| Crystal | Symmetry | Case | Theory | Result |
|---|---|---|---|---|
| Sc₆As₂PSb₃ | C2/m | - | PBEsol | frequency of the lowest Γ-point optical mode (negative values denote imaginary frequencies) 85.79 cm^-1 |
| ordered Cd₀.₇₅Hg₀.₂₅Se | I4̄2m | - | PET-OMAD-S (machine-learned potential) | frequency of the lowest Γ-point optical mode (negative values denote imaginary frequencies) 32.27 cm^-1 |
| ReAlSn | I4mm | - | SOGGA | frequency of the lowest Γ-point optical mode (negative values denote imaginary frequencies) 157.7 cm^-1 |
| ordered SnSe₁.₅Te₀.₅ | P6̄m2 | - | rVV10 | frequency of the lowest Γ-point optical mode (negative values denote imaginary frequencies) -61.36 cm^-1 |
| Ir₂AlSi | Fm3̄m | - | rev-vdW-DF2 | frequency of the lowest Γ-point optical mode (negative values denote imaginary frequencies) 116.9 cm^-1 |
| Zr2N2Te | P63/mmc | -1% biaxial strain in the (0001) plane | PET-MAD-S 1.6 (machine-learned potential) | frequency of the lowest Γ-point optical mode (negative values denote imaginary frequencies) 63.14 cm^-1 |
| In6As5N | P31m | +1% biaxial strain in the (10-10) plane, other dimensions held | CHGNet 0.3.0+D3(BJ) (machine-learned potential) | frequency of the lowest Γ-point optical mode (negative values denote imaginary frequencies) 11.12 cm^-1 |
| A15 Nb₃Ir | - | +1% (001) biaxial strain, out-of-plane dimension fixed | MACE-MPA-0 (machine-learned potential) | frequency of the lowest Γ-point optical mode (negative values denote imaginary frequencies) 69.61 cm^-1 |
| RbKMgO₂ | I4mm | - | PBEsol | frequency of the lowest Γ-point optical mode (negative values denote imaginary frequencies) 48.68 cm^-1 |
| InCdSb | P63mc | - | HSE06 | frequency of the lowest Γ-point optical mode (negative values denote imaginary frequencies) 27.43 cm^-1 |
| NiAs-type IrSn | - | under biaxial strain of +0.5% in the (112̄0) plane | PBEsol | frequency of the lowest Γ-point optical mode (negative values denote imaginary frequencies) 103.3 cm^-1 |
| Nb₃Ru₂Mo₂ | R3̄m | - | PET-OMAD-S (machine-learned potential) | frequency of the lowest Γ-point optical mode (negative values denote imaginary frequencies) 117.3 cm^-1 |
| AgNbSe₃ | Cmcm | - | r2SCAN | frequency of the lowest Γ-point optical mode (negative values denote imaginary frequencies) 27.59 cm^-1 |
| Rb2AuCl | Cmcm | +1.2% uniaxial strain along [010] | PET-OMAD-S (machine-learned potential) | frequency of the lowest Γ-point optical mode (negative values denote imaginary frequencies) 21.42 cm^-1 |
| ordered Cd₀.₅Hg₀.₅S | C2 | - | r2SCAN | frequency of the lowest Γ-point optical mode (negative values denote imaginary frequencies) 31.67 cm^-1 |
| CsLaSe₂ | R3̄m | - | r2SCAN | frequency of the lowest Γ-point optical mode (negative values denote imaginary frequencies) 53.17 cm^-1; average lattice thermal conductivity at 300 K 2.096 W/m·K; phonon thermal conductivity perpendicular to the c-axis at 300 K 2.442 W/m·K; phonon thermal conductivity along the c-axis at 300 K 1.403 W/m·K; direction-averaged lattice contribution to the thermal conductivity at 300 K with every element isotopically pure 2.111 W/m·K |